Computed values

[DFT-PBEsol] cubic ZnTe, (111)-plane biaxial strain: +1.5%: energy relative to the unstrained cell = 3.729 meV/atom, mean in-plane stress, positive in tension = 1.485 GPa